Computed values

According to PET-MAD-S 1.6+D3(BJ) (machine-learned potential), KRbAu2O4 (Amm2) has a cell volume of 319.4 Å³ and a number of formula units Z of 2.

At the vdW-DF2 level, orthorhombic Hf2NS (Pmm2, orthorhombic) shows a cell volume (Z = 1) of 63.35 Å³.

According to r²SCAN, hexagonal Sc3IrZn3Ge2 (P-62m, hexagonal) has a cell volume of 154.8 Å³, a number of atoms in the cell of 9 and a volume per atom of 17.20 Å³.

According to PBEsol, orthorhombic K4AuI2Cl (Imma, orthorhombic) has a cell volume (Z = 4) of 1218 Å³.

According to PBEsol, orthorhombic Fr9Bi2Sb (Immm, orthorhombic) has a cell volume (24 atoms) of 1219 Å³.

At the r2SCANh level, CuAgCoBr4 (I-4) shows a cell volume (Z = 2) of 392.3 Å³.

At the SCAN+rVV10 level, tetragonal NbBAsO (P4/nmm, tetragonal) shows a cell volume of 101.3 Å³, a number of atoms in the cell of 8 and a volume per atom of 12.67 Å³.

At the LDA level, tetragonal Zr2TiCu (P4/mmm, tetragonal) shows a cell volume (Z = 1) of 70.15 Å³.

According to HSEsol, trigonal TiV2MoN4 (P3m1, trigonal) has a cell volume (Z = 1) of 70.54 Å³ and a volume per atom of 8.818 Å³.

At the PBEsol level, tetragonal In2AlAs3 (I-4m2, tetragonal) shows a cell volume (Z = 2) of 315.8 Å³ and a volume per atom of 26.31 Å³.

According to PET-OMat-S (machine-learned potential), SiC (Iba2) has a cell volume of 162.0 Å³, a number of atoms in the cell of 16 and a volume per atom of 10.12 Å³.

At the r²SCAN level, orthorhombic CsUTeO6 (Imma, orthorhombic) shows a cell volume (Z = 4) of 627.8 Å³.

At the PET-OMAD-S (machine-learned potential) level, hexagonal Sc6PtSe2 (P-62m, hexagonal) shows a cell volume (Z = 1) of 176.4 Å³.

At the MACE-MPA-0 (machine-learned potential) level, tetragonal Sc3SiO (P4/mbm, tetragonal) shows a cell volume (Z = 2) of 162.8 Å³.

At the SevenNet-l3i5 (machine-learned potential) level, trigonal CdS (P3_121, trigonal) shows a cell volume (Z = 3) of 139.7 Å³.

According to HSE12, trigonal GaB2Sb3 (P3m1, trigonal) has a cell volume (Z = 1) of 126.6 Å³.

According to r2SCAN+rVV10, monoclinic Cs3Sc3Mo2S10 (C2/m, monoclinic) has a cell volume (36 atoms) of 911.2 Å³ and a volume per atom of 25.31 Å³.

At the r²SCAN level, hexagonal NaAgSc2O4 (P6_3/mmc, hexagonal) shows a cell volume (Z = 2) of 203.0 Å³.

At the r²SCAN level, triclinic YRuVO6 (P-1, triclinic) shows a cell volume of 822.2 Å³ and a number of formula units Z of 8.

According to MACE-MPA-0 (machine-learned potential), tetragonal Sc4TiN4 (I4/m, tetragonal) has a cell volume (Z = 2) of 224.9 Å³.

According to r2SCAN+rVV10, trigonal HfSi2N4 (P-3m1, trigonal) has a cell volume (7 atoms) of 76.30 Å³ and a volume per atom of 10.90 Å³.

According to revPBE, CuAu-ordered Ga2AsP (P-4m2) has a cell volume of 92.05 Å³ and a number of atoms in the cell of 4.

According to PBEsol, TaNi6Zn (P-6m2) has a cell volume (8 atoms) of 91.37 Å³.

At the r2SCAN+D3(BJ) level, rhombohedral BSF (R3m, rhombohedral) shows a cell volume (hexagonal axes) of 121.6 Å³, a number of atoms in the cell of 9 and a volume per atom of 13.51 Å³.

At the PET-OMat-S (machine-learned potential) level, triclinic ordered Si0.625Ge0.375 (P1, triclinic) shows a cell volume of 156.4 Å³ and a number of atoms in the cell of 8.

At the r²SCAN level, BaAl2O3(TeO3) (P1) shows a cell volume (Z = 1) of 166.0 Å³.

According to r²SCAN, Hf8NiAu3 (P4/mmm) has a cell volume of 234.4 Å³ and a number of atoms in the cell of 12.

According to PBEsol, tetragonal Ba11Sr4PdO16 (I4/mmm, tetragonal) has a cell volume of 1228 Å³ and a number of atoms in the cell of 64.

At the r²SCAN level, tetragonal YIr2Al2 (I4/mmm, tetragonal) shows a cell volume (Z = 2) of 178.3 Å³.

According to r²SCAN, monoclinic Cd(C5H3O2N2)(N3) (P2_1/c, monoclinic) has a cell volume (64 atoms) of 875.5 Å³.

At the r²SCAN level, Mn23C6 (Fm-3m) (remark: doubtful) shows a cell volume (116 atoms) of 1162 Å³ and a volume per atom of 10.02 Å³.

According to MACE-MPA-0+D3(BJ) (machine-learned potential), Sn2SSe3 (Pm) has a cell volume (6 atoms) of 148.8 Å³.